Simulation summary

TaV2B (Cmcm) by r2SCAN => unit cell volume 199.0 Å³, number of atoms in the cell 16
Zn2Cd3STe4 (Cm) by PBEsol (remark: doubtful: it relaxed to a cell whose proportions differ from the given one's by over 8%) => unit cell volume (20 atoms) 588.7 Å³
Al2ScIn3N6 (C2) by r2SCAN => unit cell volume (24 atoms) 266.0 Å³
trigonal Co3Al2Ga (P-3m1, No. 164) by PET-OMAD-S (machine-learned potential) => unit cell volume (Z = 1) 67.80 Å³
Ir4Ga3Si (Im-3m) by PET-MAD-S 1.6 (machine-learned potential) => unit cell volume (16 atoms) 218.2 Å³, volume per atom 13.64 Å³
KAlTe2 (I4/mcm) by r²SCAN+rVV10 => unit cell volume (Z = 4) 507.4 Å³
bcc niobium by r2SCAN => unit cell volume (2 atoms) 36.01 Å³
cubic CoCuAl2 (Fm-3m, No. 225) by LDA => unit cell volume 186.4 Å³, number of formula units Z 4, volume per atom 11.65 Å³
triclinic Nb2V2O7F5 (P1, No. 1) by r²SCAN+rVV10 => unit cell volume 214.4 Å³, number of atoms in the cell 16
hexagonal nickel(II) telluride by r2SCAN => unit cell volume 73.02 Å³, number of atoms in the cell 4, volume per atom 18.26 Å³
cubic aluminum antimonide by PBEsol => unit cell volume 234.8 Å³, number of formula units Z 4, volume per atom 29.34 Å³
tetragonal YHfGe (P4/nmm, No. 129) by HISS+SOC => unit cell volume (6 atoms) 136.8 Å³
ε-gallium telluride (P-6m2, No. 187) by PBE+D3(BJ) => unit cell volume (8 atoms) 238.5 Å³
HfSiS (P4/nmm) by PET-MAD-S 1.6 (machine-learned potential) => unit cell volume (Z = 2) 99.37 Å³
Sr4Sb2Se (I4/mmm) by LDA => unit cell volume (Z = 2) 508.6 Å³
hexagonal LaAuIn (P-62m, No. 189) by r²SCAN+rVV10 => unit cell volume 225.0 Å³, number of formula units Z 3, volume per atom 25.00 Å³
tetragonal Tl4SnSe3 (I4/mcm, No. 140) by r²SCAN+rVV10 => unit cell volume (32 atoms) 889.0 Å³
TiO2 (P42/nmc) by SevenNet-l3i5 (machine-learned potential) => unit cell volume 60.90 Å³, number of atoms in the cell 6, volume per atom 10.15 Å³
tetragonal gadolinium oxytelluride (I4/mmm, No. 139) by PBEsol => unit cell volume 191.7 Å³, number of atoms in the cell 10
orthorhombic TaGeSi (Fdd2, No. 43) by MACE-MPA-0 (machine-learned potential) => unit cell volume (Z = 8) 367.4 Å³
trigonal lanthanum lutetium oxide (P3m1, No. 156) by r2SCAN => unit cell volume (Z = 1) 72.96 Å³, volume per atom 14.59 Å³
rhombohedral NaAg2CeBr6 (R3, No. 146) by r²SCAN+U => unit cell volume (hexagonal axes, 30 atoms) 913.8 Å³, volume per atom 30.46 Å³
orthorhombic FeCoB2 (Pmc2_1, No. 26) by PBEsol => unit cell volume (8 atoms) 60.89 Å³
monoclinic BiSb3Te6 (Cm, No. 8) by PET-MAD-S 1.6+D3(BJ) (machine-learned potential) => unit cell volume 668.5 Å³, number of atoms in the cell 20, volume per atom 33.42 Å³
monoclinic Sn2Pb3Si3 (Pm, No. 6) by PET-OMat-S (machine-learned potential) (remark: doubtful: it relaxed to a cell whose proportions differ from the given one's by over 8%) => unit cell volume 253.9 Å³, number of atoms in the cell 8
cubic ordered ZnSe0.75S0.25 (P-43m, No. 215) by rSCAN => unit cell volume (8 atoms) 173.9 Å³, volume per atom 21.73 Å³
monoclinic CaYAgS3 (P2_1/m, No. 11) by PET-MAD-S 1.6 (machine-learned potential) => unit cell volume 266.8 Å³, number of formula units Z 2
rhombohedral Pd3Tl2Se2 (R-3m, No. 166) by PBE => unit cell volume (hexagonal axes, Z = 3) 461.4 Å³
monoclinic Ag2IrO4 (C2/m, No. 12) by r2SCAN => unit cell volume (Z = 2) 178.1 Å³
Y2Zr2O7 (C2/m) by r2SCAN => unit cell volume (22 atoms) 359.2 Å³
Au3Ag (Pmmn) by PET-MAD-S 1.6 (machine-learned potential) => unit cell volume (Z = 2) 142.2 Å³
monoclinic FeAlO4 (P2_1/c, No. 14) by HSE12s (remark: not the ground state) => unit cell volume 106.4 Å³, number of formula units Z 2